Calculated properties

* MoAlB MAB phase: MACE-MPA-0 (machine-learned potential) volume of the conventional unit cell (Z = 4) 138.4 Å³
* YZrPt6 (P4/mmm): DFT-r2SCAN volume of the conventional unit cell (8 atoms) 133.7 Å³